Calculated properties

Compound	Space group	Functional	Result
NbAuS3	P21/m, No. 11	r2SCAN+rVV10	unit cell volume (Z = 2) 211.5 Å³; volume per atom 21.15 Å³
TlBi3F10	Fm-3m	DFT-r2SCAN	unit cell volume 1744 Å³; number of atoms in the cell 112